Computed values

Within PET-OMAD-S (machine-learned potential), trigonal GaBNP [P3m1, trigonal] is found to have a unit-cell volume of 94.13 Å³ and a number of formula units Z of 2. Sr2RuN3 [C2/c] was studied in DFT-r2SCAN, where its volume of the conventional unit cell (48 atoms) equals 766.6 Å³. trigonal Pt2Cu3Ti5 [P3m1, trigonal] was studied in PET-OMat-S (machine-learned potential), where its volume of the conventional unit cell (Z = 1) equals 152.5 Å³ and its volume per atom equals 15.25 Å³. CaMgAu2 [C2/m] was studied in DFT-HSE06, where its unit-cell volume equals 179.8 Å³ and its number of formula units Z equals 2. Within DFT-PBEsol, Cr3Fe2Ir4 [Immm] (remark: not the ground state; doubtful: two programs disagree under PBEsol) is found to have a cell volume of 226.0 Å³, a number of atoms in the cell of 18 and a volume per atom of 12.55 Å³. Within DFT-PBEsol, orthorhombic SnGeSi2O8 [Imm2, orthorhombic] is found to have a unit-cell volume of 224.1 Å³, a number of atoms in the cell of 24 and a volume per atom of 9.337 Å³. Within DFT-r2SCAN, VNi2Rh5 [Fmm2] is found to have a unit cell volume (Z = 4) of 417.0 Å³. Within DFT-r2SCAN, monoclinic AlGa2Fe [P2/m, monoclinic] is found to have a cell volume (32 atoms) of 493.4 Å³ and a volume per atom of 15.42 Å³.